Calculated properties

DFT-r2SCAN predicts that VMnRh6 (P4/mmm) has a net magnetic moment of 0.00 μB/formula unit.

r²SCAN+rVV10 predicts that Ca2SeS (R3m) has a net magnetic moment of 0.00 μB/formula unit.